Computed values

r²SCAN run on SnCaGeO5 (C2/c) finished: ⟨γ⟩_Wulff = 1.23 J/m^2, area fraction of the dominant facet family in the Wulff shape = 35 %, flatness of the equilibrium crystal habit = 1.49, equilibrium crystal shape (ECS) elongation = 1.09, Wadell sphericity of the Wulff polyhedron = 0.893, formation energy E_f of 5 nm NPs = -2.169 eV/atom
r2SCAN+rVV10 run on MgIn2GeSb4 (I-42m) finished: ⟨γ⟩_Wulff = 0.61 J/m^2, area fraction of the dominant facet family in the Wulff shape = 39 %, flatness of the equilibrium crystal habit = 1.01, equilibrium crystal shape (ECS) elongation = 1, Wadell sphericity of the Wulff polyhedron = 0.96, formation energy E_f of 5 nm NPs = 0.003 eV/atom
r2SCAN+rVV10 run on WInO4 (P-1) finished: ⟨γ⟩_Wulff = 0.427 J/m^2, area fraction of the dominant facet family in the Wulff shape = 49 %, flatness of the equilibrium crystal habit = 2.04, equilibrium crystal shape (ECS) elongation = 1.05, Wadell sphericity of the Wulff polyhedron = 0.78, formation energy E_f of 5 nm NPs = -2.040 eV/atom
r2SCAN+rVV10 run on Co6Mg2Y2Ca2KSi6 (I4/mmm) finished: ⟨γ⟩_Wulff = 0.74 J/m^2, area fraction of the dominant facet family in the Wulff shape = 68 %, flatness of the equilibrium crystal habit = 4.18, equilibrium crystal shape (ECS) elongation = 1, Wadell sphericity of the Wulff polyhedron = 0.66, formation energy E_f of 5 nm NPs = -0.371 eV/atom